Formula, Space group, Case, Functional, Remark, Result
MgCu2SiS4, Pmn2_1, -, HSE06, -, high-frequency dielectric constant 5.46; n 2.34; birefringence 0.066; sub-bandgap reflectance 0.161; optical polarizability 21.3 Å³ per formula unit
hexagonal C(0001) on trigonal CaMg2N2(10-11), -, -, r²SCAN+rVV10, this method failed a lab check: work of separation, interfacial work of separation 0.37 J/m2
6H-zinc sulfide, -, "Zn antisite on the S site, 2b site (1/3, 2/3, 0.96)", HSE06, further charges may be stable, "ZPL position for hole capture by a center of charge +1 1.86 eV; Franck-Condon shift d_FC for capture of a hole by a center of charge +1 0.61 eV; mean phonon energy ħω for hole capture at q = +1 25 meV; lower limit on the Huang–Rhys factor for hole capture by a center of charge +1 24.8; classical activation energy for non-radiative capture of a hole by the defect with charge +1 0.64 eV; free-to-bound emission peak (radiative hole capture, initial q = +1) 1.25 eV"
RbAg2SbS4, P3221, -, optB86b-vdW, -, ΔH_f -0.4 eV per atom
CaScNi2Si4, Amm2, -, r2SCAN, -, free-carrier plasma energy without interband screening 4.75 eV; smallest eigenvalue of the unscreened plasma frequency tensor 3.55 eV; energy of the lowest plasmon mode 16.86 eV; solar absorptivity of the opaque material 47 %; VLT (10 nm film) 28 %; spectral extent of optical hyperbolicity 0.00 eV
SnZnCaAs2, Cmc2_1, -, r2SCAN, -, calculated direct gap E_g^dir 1.15 eV; calculated band gap with SOC 0.97 eV
ZrRu2, Fd-3m, -, r2SCAN, -, density of states at the Fermi energy 1.17 per eV per atom
CoB2SnO6, R-3, -, LDA+U, -, maximum local spin moment 2.663 μB
MoTl2I6, R-3, -, r²SCAN+U+rVV10, -, site-projected magnetic moment of Tl -0.05 μB; site-projected magnetic moment of Mo 2.43 μB; site-projected magnetic moment of I -0.10 μB
GeSi2As3, C2/m, -, r²SCAN+rVV10 and r²SCAN, -, mean energy of the longitudinal polar phonons 32 meV
HfZrSe2Te2, P3m1, 1 + 1 superlattice, LDA, -, D(E) averaged from about 0.4 eV below to about 0.4 eV above E_F 0.257 states/eV per atom
Zn3Si3WO12, R3, "Ga-on-Zn substitution, 1/6 substitution", PBEsol, -, calculated max. energy gap near E_F 3.419 eV; calculated energy gap between occupied and unoccupied states 0.023 eV